{"compound": "K2BaHgSb2", "space_group": "Pmc21", "method": "r2SCAN+rVV10", "DOS effective mass md* of the conduction band [m_e]": 0.089, "effective DOS Nc (T = 300 K) [cm⁻³]": 6.6e+17, "energy difference between the first and second conduction bands [eV]": 0.65, "mh [m_e]": 0.56, "m*_DOS,h [m_e]": 1.2, "effective valence band density of states (300 K) [cm⁻³]": 3.1e+19}
{"compound": "CrCoTlCl6", "space_group": "C2, monoclinic", "method": "r2SCAN+U+rVV10", "DOS effective mass md* of the conduction band [m_e]": 2.8, "effective DOS Nc (T = 300 K) [cm⁻³]": 1.2e+20, "energy separation to the next conduction band of the same spin [eV]": 0.09, "ΔE from CBM to opposite-spin CBM [eV]": 1.28, "mh [m_e]": 0.98, "m*_DOS,h [m_e]": 1.0}
{"compound": "C34H28O16", "space_group": "P-1, triclinic", "method": "r2SCAN+rVV10", "DOS effective mass md* of the conduction band [m_e]": 4.8, "effective DOS Nc (T = 300 K) [cm⁻³]": 2.7e+20, "energy difference between the first and second conduction bands [eV]": 1.16, "mh [m_e]": 28, "m*_DOS,h [m_e]": 10, "effective valence band density of states (300 K) [cm⁻³]": 8.4e+20}
{"compound": "Mn2AcLiH8", "space_group": "R-3, rhombohedral", "method": "r²SCAN", "DOS effective mass md* of the conduction band [m_e]": 1.5, "effective DOS Nc (T = 300 K) [cm⁻³]": 4.5e+19, "energy separation to the next conduction band of the same spin [eV]": 0.00, "mh [m_e]": 3.6, "m*_DOS,h [m_e]": 6.0, "effective valence band density of states (300 K) [cm⁻³]": 3.6e+20}
{"compound": "Mn2CaK3Br9", "space_group": "P-3m1, trigonal", "method": "r2SCAN+U+rVV10", "DOS effective mass md* of the conduction band [m_e]": 0.84, "effective DOS Nc (T = 300 K) [cm⁻³]": 1.9e+19, "energy separation to the next conduction band of the same spin [eV]": 0.02, "mh [m_e]": 3.0, "m*_DOS,h [m_e]": 6.8, "effective valence band density of states (300 K) [cm⁻³]": 4.5e+20}
{"compound": "EuB3H12", "space_group": "Fm-3c, cubic", "method": "r²SCAN", "DOS effective mass md* of the conduction band [m_e]": 16, "effective DOS Nc (T = 300 K) [cm⁻³]": 1.5e+21, "energy separation to the next conduction band of the same spin [eV]": 3.90, "mh [m_e]": 2.6, "m*_DOS,h [m_e]": 3.8, "effective valence band density of states (300 K) [cm⁻³]": 1.8e+20}
{"compound": "KNpO11N3", "space_group": "C2/c, monoclinic", "method": "r²SCAN", "DOS effective mass md* of the conduction band [m_e]": 27, "effective DOS Nc (T = 300 K) [cm⁻³]": 3.6e+21, "energy separation to the next conduction band of the same spin [eV]": 0.00, "ΔE from CBM to opposite-spin CBM [eV]": 0.50, "m*_DOS,h [m_e]": 27, "effective valence band density of states (300 K) [cm⁻³]": 3.5e+21}
{"compound": "GaSrBrCl2", "space_group": "P2_1/m, monoclinic", "method": "r2SCAN+rVV10", "DOS effective mass md* of the conduction band [m_e]": 2.1, "effective DOS Nc (T = 300 K) [cm⁻³]": 7.9e+19, "energy difference between the first and second conduction bands [eV]": 0.45, "mh [m_e]": 2.6, "m*_DOS,h [m_e]": 3.3, "effective valence band density of states (300 K) [cm⁻³]": 1.5e+20}